Calculated properties

r2SCAN meta-GGA run on Cs2HgSe2 (Pbam) finished: optical permittivity ε_opt = 3.91
r2SCAN meta-GGA run on Na2ThTi3O9 (P21/c) finished: optical permittivity ε_opt = 5.61, minimum optical vibrational frequency = 58 1/cm, highest phonon frequency at Γ with the non-analytical term correction = 858 1/cm, max. principal BEC of Ti = 8.36 e, maximum principal refractive index n_max = 2.39